orthorhombic Mg₃RhSn (space group Cmcm)
functional: DFT-PBEsol
total spin moment: 0.00 μB per formula unit

monoclinic CaIrO₄ (space group P2₁/c)
functional: DFT-r2SCAN
remark: other calculations of this phase find no net moment
total spin moment: 0.99 μB per formula unit

Li2SiS3 (space group Cmc21)
functional: DFT-r2SCAN
total spin moment: 0.00 μB per formula unit

orthorhombic GdTe₂O₅Cl (space group Pmma)
functional: r²SCAN+rVV10
total spin moment: 0.00 μB per formula unit

orthorhombic perovskite NaOsO₃
functional: DFT-PBE
remark: in its own antiferromagnetic order
total spin moment: 0.00 μB per formula unit

ZrMnBe (space group Imma)
functional: r²SCAN+rVV10
total spin moment: 0.00 μB per formula unit

cubic K₂ScTcO₆ (space group Fm3̄m)
functional: DFT-r2SCAN
total spin moment: 0.00 μB per formula unit

FeAlSb2O8 (space group P2/m)
functional: r²SCAN+U
total spin moment: 0.00 μB per formula unit

orthorhombic Y₆NiIr (space group Pmc2₁)
functional: DFT-r2SCAN
total spin moment: 0.79 μB per formula unit

cubic BaSr₃ (space group Pm3̄m)
functional: DFT-PBEsol
total spin moment: 0.00 μB per formula unit

cubic Lu₂RuCd (space group Pm3̄m)
functional: DFT-r2SCAN
total spin moment: 0.00 μB per formula unit

rhombohedral Ra₃Pd₈ (space group R3m)
functional: DFT-r2SCAN
remark: the magnetic order is undecided
total spin moment: 0.00 μB per formula unit

tetragonal Pb₂InCl₅ (space group I4/mcm)
functional: r²SCAN+rVV10
total spin moment: 0.00 μB per formula unit

tetragonal Co₈Ge (space group I4/mmm)
functional: DFT-r2SCAN
total spin moment: 14.02 μB per formula unit

ZrRuCl8 (space group P-1)
functional: r²SCAN+rVV10
total spin moment: 0.00 μB per formula unit

tetragonal Ti₃Pd₅ (space group P4/mmm)
functional: DFT-PBEsol
total spin moment: 0.00 μB per formula unit

monoclinic SrVO₂ (space group C2/m)
functional: DFT-r2SCAN
total spin moment: 0.00 μB per formula unit

monoclinic Be₂Ga₂Te₄Se (space group C2)
functional: DFT-r2SCAN
total spin moment: 0.00 μB per formula unit

tetragonal ZnGe₂P₂ (space group I4₁/amd)
functional: r²SCAN+rVV10
total spin moment: 0.00 μB per formula unit

CaAl2O4 (space group P63)
functional: DFT-r2SCAN
total spin moment: 0.00 μB per formula unit

tetragonal LiPt₂Al (space group I4/mmm)
functional: DFT-r2SCAN
total spin moment: 0.00 μB per formula unit

monoclinic Sr₅Ti₂N₆ (space group C2/c)
functional: DFT-r2SCAN
total spin moment: 0.00 μB per formula unit

tetragonal MgBeCl₄ (space group P4̄2c)
functional: r²SCAN+rVV10
total spin moment: 0.00 μB per formula unit

hexagonal La₃CrAl₃Ge₂ (space group P6̄2m)
functional: DFT-r2SCAN
remark: other calculations of this phase find no net moment
total spin moment: 2.82 μB per formula unit

KMg4P3 (space group R-3m)
functional: HSEsol
total spin moment: 0.00 μB per formula unit

monoclinic Li₂CuO₂ (space group C2/m)
functional: DFT-r2SCAN
total spin moment: 0.00 μB per formula unit

tetragonal MgCoNiGa (space group P4/nmm)
functional: DFT-r2SCAN
total spin moment: 0.00 μB per formula unit

orthorhombic Cr₂Ni₃Pt₃ (space group Fmmm)
functional: DFT-PBEsol
remark: another spin order may be lower
total spin moment: 4.55 μB per formula unit

L10 PdFe
functional: DFT-PBE
total spin moment: 3.29 μB per formula unit

tetragonal LaCoCuGa₂ (space group P4/nmm)
functional: DFT-r2SCAN
total spin moment: 0.00 μB per formula unit

AgBiO3 (space group R-3)
functional: r²SCAN+rVV10
total spin moment: 0.00 μB per formula unit

monoclinic AsOCl₃ (space group P2₁/m)
functional: rev-vdW-DF2
total spin moment: 0.00 μB per formula unit